Calculated properties

[r²SCAN+U] Ba2MnNbO6 (space group I4/mmm, tetragonal): unit cell volume (Z = 2) = 269.4 Å³, volume per atom = 13.47 Å³
[SevenNet-0 (machine-learned potential)] CoAgTe4 (space group P2/m, monoclinic): conventional cell volume = 160.6 Å³, number of atoms in the cell = 6
[PET-OMAD-S (machine-learned potential)] SiSn (space group P-6m2, hexagonal): volume of the unit cell = 107.4 Å³, number of formula units Z = 2, volume per atom = 26.84 Å³
[r²SCAN] Zr2TaGe6 (space group C222): volume of the conventional unit cell (18 atoms) = 311.5 Å³, volume per atom = 17.31 Å³
[r²SCAN] Sr4GaSn3 (space group Pmm2, orthorhombic): unit-cell volume (8 atoms) = 272.1 Å³, volume per atom = 34.01 Å³
[r²SCAN+U] FeRuCl6 (space group P312): conventional cell volume = 195.0 Å³, number of atoms in the cell = 8
[r²SCAN] CaIn2PbCl6 (space group R3, rhombohedral): volume of the unit cell (hexagonal axes) = 956.9 Å³, number of formula units Z = 3
[r²SCAN] SrAuSn3 (space group I4mm, tetragonal): cell volume (Z = 2) = 278.4 Å³
[r²SCAN] Zr5CuZn3 (space group I4mm, tetragonal): unit-cell volume = 337.1 Å³, number of formula units Z = 2
[GGA-PBEsol] AuCu3 (space group R-3m, rhombohedral): conventional cell volume (hexagonal axes, 12 atoms) = 156.9 Å³, volume per atom = 13.07 Å³
[GGA-PBEsol] Ag3AsS4 (space group Pmn21, orthorhombic): unit cell volume (16 atoms) = 347.8 Å³, volume per atom = 21.74 Å³
[HISS] AgCo2Al3 (space group P4/mmm, tetragonal): conventional cell volume = 76.79 Å³, number of atoms in the cell = 6
[PET-MAD-S 1.6 (machine-learned potential)] InGaSe3 (space group R32, rhombohedral): unit cell volume (hexagonal axes, 30 atoms) = 708.6 Å³
[r²SCAN+D3(BJ)] CaIn2O4 (space group Cmcm): volume of the conventional unit cell = 350.6 Å³, number of atoms in the cell = 28
[revPBE+D3] chalcopyrite AgFeSe2 (space group I-42d, tetragonal): unit-cell volume = 360.8 Å³, number of atoms in the cell = 16, volume per atom = 22.55 Å³
[PET-OMAD-S (machine-learned potential)] MgSnN2 (space group P3m1): unit cell volume = 56.18 Å³, number of formula units Z = 1
[PET-OMat-S (machine-learned potential)] Ir4Ag3 (space group Fmmm, orthorhombic): cell volume V = 444.8 Å³, number of formula units Z = 4, volume per atom = 15.89 Å³
[r²SCAN] MgRhIr2AlGe (space group Pnma, orthorhombic): unit cell volume (24 atoms) = 331.4 Å³
[r²SCAN] CoPdNi4 (space group Cmmm, orthorhombic) (remark: doubtful: the cell isn't fully relaxed): conventional cell volume (Z = 2) = 137.2 Å³
[DFT-LDA] CuInTe2 (space group I-42d): unit cell volume (16 atoms) = 459.4 Å³
[MACE-MPA-0 (machine-learned potential)] CrTaO4 (space group I41md, tetragonal): unit cell volume (24 atoms) = 270.4 Å³, volume per atom = 11.27 Å³
[rVV10] C5FeS5 (space group C2/c, monoclinic): volume of the conventional unit cell (Z = 4) = 976.6 Å³, volume per atom = 22.20 Å³
[MACE-MPA-0+D3(BJ) (machine-learned potential)] K4NaAgCl6 (space group Cmmm, orthorhombic): volume of the conventional unit cell = 662.0 Å³, number of formula units Z = 2, volume per atom = 27.58 Å³
[optB88-vdW] fct PtFe (remark: not the ground state): volume of the conventional unit cell (Z = 1) = 27.92 Å³, volume per atom = 13.96 Å³
[PET-OMat-S (machine-learned potential)] Mn6FeGaO2 (space group Fm-3m, cubic): unit-cell volume (Z = 4) = 646.1 Å³
[PET-OMat-S (machine-learned potential)] Al3PAsSb (space group P3m1): unit-cell volume (6 atoms) = 148.0 Å³
[PBE+D3(BJ)] zinc blende AlP (space group F-43m, cubic): unit-cell volume (Z = 4) = 162.1 Å³, volume per atom = 20.27 Å³
[GGA-PBEsol] Ca4AgPd3Zn2 (space group C2, monoclinic): conventional cell volume = 424.8 Å³, number of atoms in the cell = 20
[GGA-PBEsol] Ba2CuAg (space group R3m, rhombohedral): conventional cell volume (hexagonal axes) = 438.2 Å³, number of atoms in the cell = 12
[RPBE+D3] GaAlSb2 (space group R3m): volume of the unit cell (hexagonal axes) = 356.2 Å³, number of atoms in the cell = 12, volume per atom = 29.68 Å³
[r²SCAN+rVV10] Y2ScNi2Bi5 (space group P-4m2, tetragonal): unit cell volume (Z = 8) = 1966 Å³
[AM05] Hg3STe2 (space group Cm, monoclinic): unit-cell volume (12 atoms) = 382.1 Å³